formula & space group & case & theory & remark & top zone-centre optical mode [cm⁻¹] \\
\hline
Nb4TiMo3 & P4/mmm & - & PET-MAD-S 1.6 (machine-learned potential) & without LO-TO splitting & 227 \\
CoRu$_2$Si & F$\bar{4}$3m & - & PBEsol & without LO-TO splitting & 253 \\
OSe$_3$Te & P1 & -2% isotropic strain within the (010) plane & r²SCAN & without LO-TO splitting & 668 \\
AlGaSSe$_2$ & Cc & -1.5% isotropic strain within the (001) plane & PBE0-1/3 & without LO-TO splitting & 497 \\